Calculated properties

Y2ScInS6 (R3), at 600 K by r2SCAN -> cubic forces at classical thermal displacements percent of harmonic 27, four phonon percent of heat carrying phonons scattering 11, tunnelling percent of conductivity 24
CdO24P6Zr4 (No. 148), temperature: 300 K by r2SCAN -> cubic forces at classical thermal displacements percent of harmonic 13
D019 InNi3, temperature: 300 K by r2SCAN -> cubic forces at classical thermal displacements percent of harmonic 18, four phonon percent of heat carrying phonons scattering 7, tunnelling percent of conductivity 5
Ir2S3 (No. 167), temperature: 600 K by r2SCAN -> cubic forces at classical thermal displacements percent of harmonic 15, four phonon percent of heat carrying phonons scattering 6, tunnelling percent of conductivity 1
alpha-BMo, temperature: 300 K by r2SCAN -> cubic forces at classical thermal displacements percent of harmonic 11, four phonon percent of heat carrying phonons scattering 2, tunnelling percent of conductivity 1
AgIn2AsS2 (I-4m2), at 300 K by r2SCAN+rVV10 -> cubic forces at classical thermal displacements percent of harmonic 22, four phonon percent of heat carrying phonons scattering 37, tunnelling percent of conductivity 7
ZnAl4O7 (C2/c), at 300 K by r2SCAN -> cubic forces at classical thermal displacements percent of harmonic 13, four phonon percent of heat carrying phonons scattering 25, tunnelling percent of conductivity 19
Cu2HgS2Se2Sn (No. 5), temperature: 300 K by r2SCAN -> cubic forces at classical thermal displacements percent of harmonic 24, four phonon percent of heat carrying phonons scattering 24, tunnelling percent of conductivity 5